DFT results

orthorhombic BaS3SrZn (space group Pnma, #62) / r2SCAN+rVV10 / r.m.s. amplitude of vibration of barium parallel to the a axis at 298 K 0.098 Å / rms displacement of Ba along the b axis at 298 K 0.096 Å / u_rms,∥c(Ba, 298 K) 0.096 Å / r.m.s. amplitude of vibration of strontium parallel to the a axis at 298 K 0.096 Å / rms displacement of Sr along the b axis at 298 K 0.089 Å / u_rms,∥c(Sr, 298 K) 0.103 Å